Simulation summary

crystal  symmetry  theory  bandgap calculated with the DD-RSH-CAM functional [eV]
AsS3TlZn  Cmce  DD-RSH-CAM  2.77